According to r2SCAN+rVV10, half-Heusler NbFeBi has a unit cell volume (12 atoms) of 219.4 Å³. According to r2SCAN+rVV10, Be7C2N2 [Fd-3m] has a unit cell volume of 589.6 Å³ and a number of formula units Z of 8. According to DFT-LDA, NbPt [P4/mmm] has a unit cell volume (Z = 1) of 31.04 Å³. According to r²SCAN, Re17Fe12 [I-43m] has a unit cell volume of 776.0 Å³ and a number of atoms in the cell of 58. According to MS1, Mo2VC2 [R-3m] has a unit cell volume (hexagonal axes, Z = 3) of 165.0 Å³ and a volume per atom of 11.00 Å³. At the r²SCAN level, Cu2PS4 [I-4] shows a unit cell volume (Z = 2) of 258.7 Å³. At the GGA-PBEsol level, Li4TaV2Mo5N12 [P321] shows a unit cell volume (Z = 1) of 220.3 Å³. At the r²SCAN level, CdHgSe2 [R3m] shows a unit cell volume (hexagonal axes) of 350.3 Å³ and a number of formula units Z of 3. At the B3LYP level, C15 NdPt2 shows a unit cell volume of 488.2 Å³ and a number of formula units Z of 8. At the PET-MAD-S 1.6 (machine-learned potential) level, PdSnTe4 [P2_1/c] shows a unit cell volume (Z = 2) of 361.0 Å³ and a volume per atom of 30.08 Å³. According to r²SCAN, Ag4Ni5 [C2/m] has a unit cell volume (Z = 2) of 244.9 Å³. At the r²SCAN level, BaZnAl3 [I4mm] shows a unit cell volume of 227.1 Å³ and a number of atoms in the cell of 10. According to r2SCAN+rVV10, Ba2YPaO6 [Fm-3m] has a unit cell volume of 674.8 Å³ and a number of atoms in the cell of 40. At the PET-MAD-S 1.6 (machine-learned potential) level, Si8Ge3C3Sn2 [Pm] shows a unit cell volume of 285.8 Å³ and a number of formula units Z of 1. According to r²SCAN, Rb2NaPdF5 [I4mm] has a unit cell volume of 319.0 Å³, a number of atoms in the cell of 18 and a volume per atom of 17.72 Å³. According to GGA-PBEsol, V2Ni4AlGa5 [I4/mmm] has a unit cell volume of 297.2 Å³ and a number of atoms in the cell of 24. According to LDA+SOC, MoSi2-type Ti2Zn [I4/mmm] has a unit cell volume (Z = 2) of 90.73 Å³. According to MACE-MPA-0 (machine-learned potential), YNbO4 [P2/c] has a unit cell volume of 152.8 Å³ and a number of atoms in the cell of 12. According to MS0, BaHSCl [P6_3mc] has a unit cell volume (8 atoms) of 216.5 Å³. According to HSE03, Au8Sn [I4/mmm] has a unit cell volume of 327.1 Å³ and a number of atoms in the cell of 18. At the HSE level, Ti3VW2Rh3Ga3 [Imm2] (remark: not the ground state) shows a unit cell volume (24 atoms) of 353.1 Å³. At the LDA+U level, NaLiZnSe2 [Cm] shows a unit cell volume of 193.4 Å³, a number of atoms in the cell of 10 and a volume per atom of 19.34 Å³. According to r²SCAN, BaPt2Sn2 [P2_1/m] has a unit cell volume (Z = 2) of 242.6 Å³ and a volume per atom of 24.26 Å³. According to HISS+SOC, Ba2SrCa [F-43m] has a unit cell volume of 932.2 Å³ and a number of formula units Z of 4.